Simulation summary

- SrGa2 (strontium digallide) (space group P6/mmm, no. 191), (10-10) facet, outermost layer a half layer of Sr, subsurface Ga: r2SCAN meta-GGA tensile surface stress averaged over directions -0.2 N/m
- Mg8Pd2Zn (space group C2/m, no. 12), (201) facet, outermost layer Mg, subsurface Mg and Mg: r2SCAN meta-GGA tensile surface stress averaged over directions 1.5 N/m
- Cu2S2Sr (space group Pnma, no. 62), (210) facet, outermost layer S, subsurface S and Sr: r2SCAN meta-GGA tensile surface stress averaged over directions 0.0 N/m
- GeTi (space group Pnma, no. 62), (100) facet, outermost layer Ge, subsurface Ti: r2SCAN meta-GGA tensile surface stress averaged over directions 2.4 N/m
- FeMnSc (space group Imma, no. 74), (001) facet, outermost layer a half layer of Mn, subsurface Sc: r2SCAN meta-GGA tensile surface stress averaged over directions 2.1 N/m
- cubic strontium disilicide, (110) facet, outermost layer 2 Si, subsurface SrSi2: r2SCAN meta-GGA tensile surface stress averaged over directions 1.1 N/m
- TiMn2 (space group P63/mmc), (10-11) surface, ending in half a plane of Mn over TiMn: r2SCAN meta-GGA tensile surface stress averaged over directions -0.1 N/m
- C15b HfNi5, (100) facet, outermost layer a half layer of Ni, subsurface 2 Ni: r2SCAN meta-GGA tensile surface stress averaged over directions 1.5 N/m
- O6Sc3Zr (space group P21/m, no. 11), (30-1) facet, outermost layer O, subsurface 2 O, O and 2 O: r2SCAN meta-GGA tensile surface stress averaged over directions 2.4 N/m
- Cu2NiZn (space group P4/mmm, no. 123), (111) facet, outermost layer Cu2NiZn, subsurface Cu2NiZn: r2SCAN meta-GGA tensile surface stress averaged over directions 2.1 N/m
- hcp hafnium, (10-10) facet, outermost layer Hf, subsurface Hf: r2SCAN meta-GGA tensile surface stress averaged over directions 1.8 N/m
- Ag4Ba2In3Sn (space group P-4m2, no. 115), (112) facet, outermost layer In, subsurface Ag: r2SCAN meta-GGA tensile surface stress averaged over directions 0.1 N/m
- Fe6Si (space group R-3m, no. 166), (10-11) facet, outermost layer a half layer of Si, subsurface Fe: r2SCAN meta-GGA tensile surface stress averaged over directions 1.4 N/m
- BaCuLaS3 (space group Pnma, no. 62), (100) facet, outermost layer a half layer of Cu, subsurface S, Ba, S, S, La, La, S, S, Ba, S and 2 Cu: r2SCAN meta-GGA tensile surface stress averaged over directions 1.1 N/m
- Cu3Sn (space group Pm-3m, no. 221), (110) facet, outermost layer a half layer of Cu, subsurface CuSn: r2SCAN meta-GGA tensile surface stress averaged over directions 1.6 N/m
- Mg2NbRh3 (space group P-3m1), (10-12) surface, ending in Mg2NbRh3 over Mg2NbRh3: r2SCAN meta-GGA tensile surface stress averaged over directions 1.9 N/m
- ErNi4B (space group P6/mmm), (10-11) surface, ending in half a plane of Er over Ni: r2SCAN meta-GGA tensile surface stress averaged over directions 1.7 N/m
- rock-salt yttrium bismuthide (space group Fm-3m, no. 225), (111) facet, outermost layer a half layer of Bi, subsurface Y: r2SCAN+rVV10 tensile surface stress averaged over directions 0.0 N/m
- CsCl-type InRh (space group Pm-3m, no. 221), (110) facet, outermost layer InRh, subsurface InRh: r2SCAN meta-GGA tensile surface stress averaged over directions 3.8 N/m
- Bi3S4 (space group C2/m), (40-1) surface, ending in half a plane of Bi over S: r2SCAN+rVV10 tensile surface stress averaged over directions 0.6 N/m
- K3GaTe3 (space group P21/c), (100) surface, ending in KTe over K: r2SCAN+rVV10 tensile surface stress averaged over directions 0.2 N/m
- FeB-type hafnium monosilicide, (001) facet, outermost layer HfSi, subsurface HfSi: r2SCAN meta-GGA tensile surface stress averaged over directions 0.9 N/m
- L10 CoPt (space group P4/mmm, no. 123), (101) facet, outermost layer CoPt, subsurface CoPt: r2SCAN meta-GGA tensile surface stress averaged over directions 2.5 N/m
- GaMg2Ni3 (space group R-3m, no. 166), (0001) facet, outermost layer a half layer of Ga, subsurface Mg: r2SCAN meta-GGA tensile surface stress averaged over directions 2.2 N/m